Formula, Space group, System, Theory, Remark, Result, measured
YHfSi, "P4/nmm, No. 129", -, DFT-r2SCAN, -, CIELAB lightness L* 74; a* value 0.00; b* (CIELAB color) -1; chroma in the CIE L*a*b* colour space 1, -
RbMnSb, "P4/nmm, No. 129", -, r2SCAN+rVV10 and PBEsol+U, -, wavenumber of the highest-lying longitudinal polar phonon 196 cm⁻¹, -
Ba2RhZn3, "Fmmm, No. 69", -, DFT-r2SCAN, -, G-modulus 11.5 GPa; modulus of elasticity 31.2 GPa; ν 0.36; mass density 5.92 g/cm^3; bulk modulus 36.1 GPa; A^U 0.26, -
zircon-type YAsO4, "I4_1/amd, No. 141", "As-site vacancy, Δμ at the growth limit of lowest defect ΔHf", r2SCAN with HSE06 band edges, further charges may be stable, "E_f(q = -5, EF = E_VBM) 26.40 eV", -
zinc-blende MgSe, "F-43m, No. 216", -, PET-OMAD-S (machine-learned potential), -, cell volume per atom 26.2 Å3/atom, -
Cs3Mg2GeBr9, "P-3m1, No. 164", -, r2SCAN+rVV10 shifted to the HSE06 gap, -, "photon energy hν at the 1 per micron onset of direct absorption 3.93 eV; calculated excess of the optical onset over the energy gap 0.70 eV; photon energy hν at the 10 per micron onset of direct absorption 3.98 eV; linear absorption coefficient (direct transitions, 589 nm) 0.00 per μm; ideal solar cell efficiency η (thickness L = 0.5 μm, direct absorption) 0.1 %", -
Cs3Ca2PuO6, C2/m, -, DFT-r2SCAN, -, electron DOS mass mde 6.5 m0; NC (300 K) 4.2e+20 per cm³; energy difference from the first conduction band to the next with the same spin 0.53 eV; energy separation to the opposite-spin conduction band minimum 1.01 eV; hole mass 8.3 m0; hole DOS effective mass 5.7 m0, -
ZrP2O7, Pnnm, -, DFT-r2SCAN, -, pressure coefficient of the band gap dE_g/dP 48.9 meV/GPa; calculated band-gap deformation potential dE_g/d ln V -7.40 eV; calculated dE_g^dir/d ln V -7.40 eV; bulk modulus 151 GPa, ZrP2O7 (Pa-3): bulk modulus = 39 GPa
Ta5VMn4, P4/mmm, -, DFT-r2SCAN, -, K0 230 GPa, -
Zr2Co, "C2/m, No. 12", -, DFT-r2SCAN, -, 4d orbital population per Zr atom (occupied states) 3.1; centroid of the occupied Zr 4d PDOS (EF = 0) -1.89 eV; 3d orbital population per Co atom (occupied states) 7.9; centroid of the occupied Co 3d PDOS (EF = 0) -2.01 eV, -
NaAg3F6, "Amm2, No. 38", -, DFT-r2SCAN, -, Ag–F nearest-neighbor distance 2.05 angstrom; Na–F nearest-neighbor distance 2.44 angstrom, -
RbV3Cl12, "P-3, No. 147", -, r2SCAN+U+rVV10, -, Fermi-level DOS projected onto V 3d orbitals (per eV per V atom) 2.36; Fermi-level DOS projected onto Cl 3p orbitals (per eV per Cl atom) 0.30, -
TaGa2Co, "F222, No. 22", -, DFT-HSE06, -, calculated band gap Eg 0.00 eV, -
GaAlS2Se, "Cm, No. 8", -, DFT-PBEsol, -, "minimum optical phonon frequency ω_min at the Γ point (imaginary modes negative) 83.22 cm⁻¹; orientationally averaged electronic relative permittivity εr,∞ 6.124; n∞ (orientational average) 2.475", -
CaGaAlSe4, "P4/nbm, No. 125", 600 K, r2SCAN+rVV10, -, lattice thermal conductivity 1.2 W/m·K; kL (no isotope scattering) 1.3 W/m·K; phonon thermal conductivity κph in grains of size 100 nm 1.0 W/m·K; lattice thermal diffusivity αL 0.76 mm²/s; constant-volume heat capacity 1.64 MJ/(m³ K); heat-capacity-weighted anharmonic linewidth-to-frequency ratio in percent 4.5, -
Y2NiGe3, "P6/mmm, No. 191", "neutral Ge-site vacancy, periodic cell with 24 atoms", HISS, -, average DOS within approximately ±0.4 eV of the Fermi level 0.318 states/eV per atom, -
TlCm3O6, "Cmc2_1, No. 36", -, DFT-r2SCAN, -, effective electron mass in the c direction 0.34 m0; electron effective mass along b 0.52 m0; me* along a 0.55 m0, -
TaRhSn, "F-43m, No. 216", -, r2SCAN+rVV10, -, total magnetic moment per atom 0.00 μB per atom, -
Ba2Pt6GaB, "R-3m, No. 166", -, DFT-r2SCAN, -, G-modulus 26.4 GPa; modulus of elasticity 73.7 GPa; ν 0.40; mass density 13 g/cm^3; bulk modulus 117 GPa; A^U 1.3, -
KAu2PSe4, "I222, No. 23", -, DFT-r2SCAN, -, unit-cell parameter a 6.449 angstrom; b lattice parameter 8.282 angstrom; lattice constant c 8.544 angstrom, -
Cu2MgSiSe2S2, "C2, No. 5", "bands: hse06, direction: fastest, kelvin: 300, field: 100, length: 50, height: 0.62", "ensemble Monte Carlo (on r2SCAN's valleys corrected by HSE06, with an input set by hand)", with an input chosen by hand, peak drift velocity vp of electrons 1.63 10⁷ cm/s; applied field needed to bring electrons to 90% of their highest drift velocity 36 kV/cm; electron peak-velocity field 52 kV/cm; electron velocity roll-off from the peak field Ep to 2E_p 29 %; electron drift velocity at 100 kV/cm 1.19 10⁷ cm/s; average electron energy at 100 kV/cm 0.449 eV, -
calcite-type FeBO3, R-3c, "neutral O interstitial, 40-atom cell", DFT-PBEsol, -, M_tot per cell 0.000 μB; max. atomic spin moment ms 3.594 μB, -
Hf3OsCu2, "P4/mmm, No. 123", (102) slab, DFT-r2SCAN, -, surface formation energy 2.15 J/m^2, -
Zr3O, "R32, No. 155", 600 K, DFT-r2SCAN, -, cubic anharmonic force as a percentage of the harmonic force at classical thermal displacements 20; four-phonon percentage of the total scattering rate of heat-carrying phonons 6; percentage of κ_lat carried by phonon coherences 5, -